Q: What does r2SCAN meta-GGA give for an Al atom occupying a Si lattice site (next to 3 Co and 1 Ni) in TaCoNiSi3 [No. 160] (on 1 of 12 sublattice sites)?
A: The unit cell dimension a is 3.858 Å, the c lattice constant is 19.60 Å, the average distance from the dopant site to its 4 nearest neighbors is 2.401 Å and the change in average atomic volume is 1.110 %.